Calculated properties

- Sr$_{3}$SiO(100) (Pnma) on top of BaTiO$_{3}$(110) (P4mm): r2SCAN+rVV10 work of separation 1.08 J/m², shortest distance across the interface 2.44 Å
- Mn6OF11 (C2): r2SCAN+U Weiss temperature θ$_{W}$ 75 K
- tetragonal Sn$_{3}$GaIn$_{4}$Ba$_{2}$ (P$\bar{4}$m2): r²SCAN ⟨q$_{Bader}$⟩(Ba) 1.31 e, ⟨q$_{Bader}$⟩(In) -0.11 e, ⟨q$_{Bader}$⟩(Ga) -0.45 e, ⟨q$_{Bader}$⟩(Sn) -0.58 e
- hexagonal Cd$_{4}$SrLi (P$\bar{6}$m2), (21$\bar{3}$2) surface: r²SCAN surface energy 0.71 J/m²
- Ca2Pd4Sn3 (Cmce): r²SCAN occupation n_4d per Pd atom 9.4, E$_{F}$-referenced center of mass of the occupied Pd 4d partial DOS -3.24 eV, occupation n_5s per Sn atom 1.5, E$_{F}$-referenced center of mass of the occupied Sn 5s partial DOS -7.68 eV, occupation n_5p per Sn atom 3.0, E$_{F}$-referenced center of mass of the occupied Sn 5p partial DOS -3.09 eV
- monoclinic AgSrI$_{2}$Br (C2): r²SCAN (remark: without LO-TO splitting) highest phonon wavenumber at q = 0 (without LO–TO splitting) 147 1/cm
- hexagonal SnFe$_{3}$Nb$_{2}$ (P6$_{3}$/mmc): r²SCAN bulk modulus B 157 GPa
- cubic AuAgMgY (F$\bar{4}$3m): r²SCAN dip position in the reflection spectrum 480 nm, reflectance at the dip 29 %
- tetragonal RhFeCoS$_{4}$ (P4$_{1}$22): r²SCAN mean atomic volume 17.0 A^3/atom
- tetragonal InMg$_{2}$BaSi (I4mm): r²SCAN plasma frequency ω$_{p}$ 3.66 eV, r.m.s. Fermi speed 6.90 ×10⁵ m/s, bulk resistivity × electron mean free path 26.5 ×10⁻¹⁶ Ω m², minimum unscreened plasma frequency 2.32 eV, largest principal plasma frequency 4.17 eV, ρ$_{0λ}$ along the best axis 20.9 ×10⁻¹⁶ Ω m²
- orthorhombic Bi$_{3}$Al$_{2}$Rb$_{3}$ (Cmcm): r2SCAN+rVV10 E$_{f}$ -0.39 eV atom⁻¹
- ilmenite-type TiCoO$_{3}$: r2SCAN+U electron effective mass m$_{n}$* (density of states) 10 m_e, effective DOS N$_{c}$ (T = 300 K) 8.5e+20 cm^-3, energy of the next same-spin conduction band above the lowest conduction band 0.01 eV, m$_{h}$* 12 m_e, density-of-states mass m$_{d}$* for holes 16 m_e, effective density of states in the valence band at 300 K 1.7e+21 cm^-3
- monoclinic TiCrO$_{4}$ (P2/c): r2SCAN+U electron effective mass m$_{n}$* (density of states) 3.4 m_e, effective DOS N$_{c}$ (T = 300 K) 1.6e+20 cm^-3, energy of the next same-spin conduction band above the lowest conduction band 0.03 eV, spin splitting between the conduction band edges 1.73 eV, m$_{h}$* 1.8 m_e, density-of-states mass m$_{d}$* for holes 2.3 m_e
- C3H4EuN4O3 (P2_1/c, no. 14): r2SCAN+rVV10 distance to the convex hull 79 meV per atom, cohesive energy E$_{c}$ 5.06 eV atom⁻¹, ρ$_{calc}$ 2.87 g/cm3
- amorphous Zn36Mg27Sn22In15 oxide: r2SCAN+rVV10 (remark: a learned potential made the glass) Cahill-Pohl lower limit to the thermal conductivity at 300 K 1.0 W/m-K, Cahill-Pohl lower limit to the thermal conductivity at high T 1.1 W/m-K, longitudinal elastic wave speed 5.35 km/s, shear wave speed 2.79 km/s
- tetragonal TiAg$_{4}$Se$_{4}$ (I$\bar{4}$2m): r2SCAN and r2SCAN+rVV10 max. electronic part of the linear EO coefficient r 4.80 pm/V
- Ta5Co8 (R-3m): r²SCAN net magnetization 0.00 μB/atom
- triclinic WCrLi$_{4}$Po$_{2}$O$_{12}$ (P1): r²SCAN calculated E$_{g}$^dir 1.65 eV, calculated SOC-corrected band gap 1.54 eV
- tetragonal Mn$_{2}$CoN$_{2}$ (I4/mmm): HSE calculated band-gap energy 0.00 eV
- tetragonal Ru$_{3}$Si (P4/mmm): r²SCAN modulus of rigidity 184 GPa, Young's modulus 459 GPa, Poisson ratio (ν) 0.25, ρ$_{calc}$ 10.6 g/cm3, bulk modulus (K) 304 GPa, elastic anisotropy (universal index) 0.20
- tetragonal OsFeMn$_{2}$Si$_{8}$ (I4/mmm): r²SCAN E$_{f}$ -0.19 eV atom⁻¹
- InSe(0001) (R3m)/CrSBr(001) (Pmmn) interface: r2SCAN+rVV10 with HSE06 band edges band offset VBM(InSe) − VBM(CrSBr) 1.16 eV, band offset CBM(InSe) − CBM(CrSBr) 0.55 eV
- ScHI2 (R3m): GGA-PBEsol calculated band-gap energy 1.86 eV
- monoclinic Ta$_{4}$OTe$_{9}$I$_{4}$ (C2/c): r2SCAN+rVV10 distance to the convex hull 28 meV per atom, cohesive energy E$_{c}$ 4.17 eV atom⁻¹, ρ$_{calc}$ 6.80 g/cm3, E$_{form}$ (SOC) -0.572 eV atom⁻¹